When aluminum substituting for hafnium in trihafnium tetranitride in C2/m, No. 12 (4i Wyckoff site with reduced coordinates (0.23, 0, 0.73)) is calculated with DD-RSH-CAM, the transition level ε(-/3+) measured from the VBM is 0.81 eV and the transition level ε(-/3+) measured down from the CBM is 1.18 eV.
When a copper interstitial in fluorite-type barium difluoride is calculated with hybrid DFT (HSE06), the transition level ε(+/2+) measured from the VBM is 3.07 eV, the transition level ε(+/2+) measured down from the CBM is 5.69 eV, the transition level ε(0/+) measured from the VBM is 6.18 eV, the transition level ε(0/+) measured down from the CBM is 2.59 eV, the transition level ε(-/0) measured from the VBM is 6.66 eV and the transition level ε(-/0) measured down from the CBM is 2.10 eV.
We ran hybrid DFT (HSE06) on a vacancy on the yttrium sublattice in Rb2ScTe4Y in P2/m, No. 10 and found that its transition level ε(3-/-) measured from the VBM is 0.90 eV and its transition level ε(3-/-) measured down from the CBM is 0.86 eV.
When indium substituting for cadmium in As4Cd2SiSn in I-4, No. 82 (site 2a: 0 0 0) is calculated with hybrid DFT (HSE06), the transition level ε(0/+) measured from the VBM is 0.91 eV and the transition level ε(0/+) measured down from the CBM is 0.00 eV.
When a hydrogen interstitial in barium metatantalate in P-31m, No. 162 is calculated with hybrid DFT (HSE06), the transition level ε(-/+) measured from the VBM is 4.22 eV and the transition level ε(-/+) measured down from the CBM is 1.71 eV.
When an oxygen self-interstitial in barium metaantimonate in P-31m, No. 162 is calculated with hybrid DFT (HSE06), the transition level ε(0/+) measured from the VBM is 1.70 eV, the transition level ε(0/+) measured down from the CBM is 3.13 eV, the transition level ε(2-/0) measured from the VBM is 3.88 eV and the transition level ε(2-/0) measured down from the CBM is 0.95 eV.
We ran DFT (r2SCAN) on a pair made of carbon substituting for aluminum and germanium substituting for aluminum in sapphire (aluminum(III) oxide) and found that its transition level ε(+/2+) measured from the VBM is 3.47 eV and its transition level ε(0/+) measured from the VBM is 3.99 eV.
When copper substituting for carbon in 4H-carborundum in P6_3mc, No. 186 (site 2a: 0 0 0.19) is calculated with r²SCAN with HSE06 band edges (remark: further charges may be stable), the transition level ε(2+/3+) measured from the VBM is 1.23 eV, the transition level ε(2+/3+) measured down from the CBM is 1.91 eV, the transition level ε(+/2+) measured from the VBM is 1.35 eV, the transition level ε(+/2+) measured down from the CBM is 1.79 eV, the transition level ε(0/+) measured from the VBM is 1.87 eV and the transition level ε(0/+) measured down from the CBM is 1.27 eV.
We ran hybrid DFT (HSE06) on Hf on Si's site next to Si on N's site in β-Si3N4 in P63/m (remark: some electrons of Hf_Si–Si_N(-3) may be the host's own) and found that its transition level ε(3-/2-) measured from the VBM is 5.07 eV and its transition level ε(3-/2-) measured down from the CBM is 0.71 eV.
When Ga vacancy in ScGa7N8 in Cm (site 4b at 0.34 0.25 0.17) is calculated with r²SCAN with HSE06 band edges (remark: further charges may be stable), the transition level ε(3-/2-) measured from the VBM is 2.44 eV and the transition level ε(3-/2-) measured down from the CBM is 0.94 eV.
We ran hybrid DFT (HSE06) on a pair made of magnesium substituting for indium and zirconium substituting for indium in cubic diindium trioxide and found that its transition level ε(0/+) measured from the VBM is 0.41 eV and its transition level ε(0/+) measured down from the CBM is 2.19 eV.
When chlorine substituting for oxygen in O14P5Sb in Pnma, No. 62 (Wyckoff position 8d at (0.01, 0.63, 0.16)) is calculated with r²SCAN with HSE06 band edges, the transition level ε(-/+) measured from the VBM is 3.26 eV and the transition level ε(-/+) measured down from the CBM is 3.07 eV.
When a cobalt interstitial in tungstenite (tungsten(IV) sulfide) in P6_3/mmc, No. 194 is calculated with hybrid DFT (HSE06) (remark: further charges may be stable), the transition level ε(0/+) measured from the VBM is 1.22 eV, the transition level ε(0/+) measured down from the CBM is 0.37 eV, the transition level ε(-/0) measured from the VBM is 1.39 eV and the transition level ε(-/0) measured down from the CBM is 0.20 eV.
When a gallium-on-indium antisite in GaInS3 in Cmc2_1, No. 36 is calculated with r²SCAN+rVV10 with HSE06 band edges, the transition level ε(+/2+) measured from the VBM is 0.05 eV, the transition level ε(+/2+) measured down from the CBM is 2.72 eV, the transition level ε(0/+) measured from the VBM is 0.25 eV and the transition level ε(0/+) measured down from the CBM is 2.52 eV.
We ran r²SCAN with HSE06 band edges on magnesium substituting for copper in CdCu4S8Sn2Zn in P-42m, No. 111 and found that its transition level ε(0/+) measured from the VBM is 1.12 eV and its transition level ε(0/+) measured down from the CBM is 0.01 eV.
When interstitial S in Hf2N2S in Immm is calculated with DD-RSH-CAM (remark: further charges may be stable), the transition level ε(2-/0) measured from the VBM is 2.32 eV and the transition level ε(2-/0) measured down from the CBM is 1.20 eV.
When a vacancy on the oxygen sublattice in O12WY6 in R-3, No. 148 (site (0.03, 0.22, 0.4), multiplicity 18, Wyckoff letter f) is calculated with r²SCAN with HSE06 band edges (remark: further charges may be stable), the transition level ε(+/2+) measured from the VBM is 3.48 eV and the transition level ε(+/2+) measured down from the CBM is 1.05 eV.
We ran hybrid DFT (HSE06) on zirconium substituting for yttrium in yttrium orthoscandate in Pnma, No. 62 and found that its transition level ε(0/+) measured from the VBM is 5.06 eV, its transition level ε(0/+) measured down from the CBM is 1.27 eV, its transition level ε(-/0) measured from the VBM is 5.46 eV, its transition level ε(-/0) measured down from the CBM is 0.87 eV, its transition level ε(2-/-) measured from the VBM is 5.82 eV and its transition level ε(2-/-) measured down from the CBM is 0.51 eV.
When nickel substituting for silver in silver(I) orthoborate in R-3c, No. 167 is calculated with DD-RSH-CAM (remark: further charges may be stable), the transition level ε(0/+) measured from the VBM is 2.64 eV and the transition level ε(0/+) measured down from the CBM is 0.29 eV.
We ran hybrid DFT (HSE06) on silicon substituting for boron in alpha-trilithium borate and found that its transition level ε(-/+) measured from the VBM is 4.90 eV and its transition level ε(-/+) measured down from the CBM is 2.37 eV.
We ran hybrid DFT (HSE06) on oxygen substituting for arsenic in As4Si2Sr3 in C2/c, No. 15 (site (0.24, 0.43, 0.25), multiplicity 8, Wyckoff letter f) and found that its transition level ε(0/+) measured from the VBM is 1.47 eV and its transition level ε(0/+) measured down from the CBM is 0.03 eV.
We ran r²SCAN+rVV10 with HSE06 band edges on aluminum substituting for tin in stannite Cu2HgSnTe4 and found that its transition level ε(-/0) measured from the VBM is 0.03 eV and its transition level ε(-/0) measured down from the CBM is 0.36 eV.
When lanthanum substituting for barium in Ba3O7Sn2 in I4/mmm, No. 139 (4e (0, 0, 0.19)) is calculated with hybrid DFT (HSE06), the transition level ε(0/+) measured from the VBM is 3.52 eV and the transition level ε(0/+) measured down from the CBM is 0.02 eV.
When C vacancy in Al4SiC4 in P63mc (site 2b at 1/3 2/3 0.98) is calculated with r²SCAN with HSE06 band edges (remark: further charges may be stable), the transition level ε(+/2+) measured from the VBM is 1.50 eV, the transition level ε(+/2+) measured down from the CBM is 0.44 eV, the transition level ε(0/+) measured from the VBM is 1.74 eV and the transition level ε(0/+) measured down from the CBM is 0.19 eV.